First-principles data

[r²SCAN+rVV10] trigonal CsNaLa2Th5Sb8 [P-3m1, #164]: unit-cell volume (Z = 2) = 1199 Å³, volume per atom = 35.27 Å³